Crystal & Symmetry & Case & Theory & Result & experiment \\
\hline
antifluorite magnesium silicide & - & at a temperature of 600 K & r2SCAN & median mean free path of heat-carrying phonons 12 nm; median group velocity of heat-carrying phonons 4.2 km/s; thermal-conductivity-weighted median phonon lifetime 2.4 ps & - \\
Ba6Ag5Ge & Immm & - & r2SCAN & E_form -0.31 eV/atom & - \\
cubic CsPbCl3(110)/hexagonal ZnO(11-20) heterojunction & - & - & r2SCAN+rVV10 with HSE06 band edges & valence band offset (CsPbCl3 relative to ZnO) 1.42 eV; conduction band offset (CsPbCl3 relative to ZnO) 0.451 eV & - \\
manganese difluoride (MnF2) & P4_2/nmc & - & r2SCAN+U & energy above the hull (EAH) 25 meV atom⁻¹; D_calc 4.39 g/cm^3 & MnF2 (P42/mnm): density = 3.98 g/cm³ (single crystal) \\
HfOSe & P2_13 & temperature: 300 & r2SCAN & lattice thermal conductivity along the most conductive direction at 300 K (BTE, r2SCAN) 7.95 W/(m·K); r2SCAN-BTE orientationally averaged lattice thermal conductivity at 300 K in the isotopically pure limit 8.13 W/(m·K); relative weight of four-phonon processes in the scattering of heat-conducting phonons at 300 K (r2SCAN Boltzmann transport) 3.0 %; phonon mean free path at 50% cumulative lattice thermal conductivity at 300 K (BTE, r2SCAN) 58.3 nm; BTE-calculated LTC along the a axis at 300 K using r2SCAN 7.95 W/(m·K); lattice thermal cond. κ_latt ∥ b (T = 300 K, r2SCAN, Boltzmann eq.) 7.95 W/(m·K) & - \\
dysprosium disulfide (DyS2) & P4/nmm & - & r2SCAN & 5d orbital population per Dy atom (occupied states) 1.9; 3p orbital population per S atom (occupied states) 4.5; S 3p-band center vs. E_F (occupied states) -3.48 eV & - \\
Ni2ZrGa & P63/mmc & - & r2SCAN & unscreened intraband plasma energy 4.48 eV; unscreened plasma energy (minimum over polarisation directions) 3.65 eV; lowest volume plasmon energy E_p 14.96 eV; α_s (opaque sample) 48 %; visible transmittance T_vis at a film thickness of 10 nm 27 %; spectral width of the indefinite-permittivity range 0.00 eV & - \\
NbWMoS6 & Cm & - & optPBE-vdW & mean density of states in a window of roughly ±0.2 eV centred on E_F 0.335 states/eV per atom & - \\
Ge3Si2C & P3m1 & pressure: 8 GPa & MACE-MPA-0 (machine-learned potential) & V/N 17.0 Å^3/atom & - \\
Sr2MgO2I2 & C2/m & - & r2SCAN-L & CBM effective mass 0.34 m₀ & - \\
film of cubic GaAs(111)B on orthorhombic PbBr2(001) & - & - & r2SCAN+rVV10 & work of separation 0.262 J/m^2; shortest nearest-neighbor distance across the interface 2.36 Å; potential step due to the interface dipole 0.0840 eV & - \\
Li2BaSiSe4 & I-42m & at 600 K & r2SCAN+rVV10 & κ_L ∥ a (within one 100 nm grain) 1.3 W/(m·K); single-grain lattice thermal conductivity κ_l (b axis, 100 nm grain) 1.3 W/(m·K); κ_L along c in a single 100 nm grain 1.1 W/(m·K) & - \\
LiFe2Pt & F-43m & - & r2SCAN & G-modulus 25 GPa; modulus of elasticity in tension 69 GPa & - \\
Cs2KAt3 & P-3m1 & - & r2SCAN+rVV10 & energy above the hull (EAH) 33 meV atom⁻¹; D_calc 4.69 g/cm^3; formation energy with SOC -1.429 eV/atom & - \\
Sr2ZnO3 & P-3m1 & - & rMS-RPBEl & V/N 15.0 Å^3/atom & - \\
InAlS2 & C2/c & hole carriers & HSE06+SOC & Seebeck coefficient at 300 K and a carrier concentration of 1e+18 cm⁻³ 573 μV/K; Seebeck coefficient at 300 K and a carrier concentration of 1e+19 cm⁻³ 376 μV/K; Seebeck coefficient at 300 K and a carrier concentration of 1e+20 cm⁻³ 186 μV/K; Seebeck coefficient at 300 K and a carrier concentration of 1e+21 cm⁻³ 48 μV/K & - \\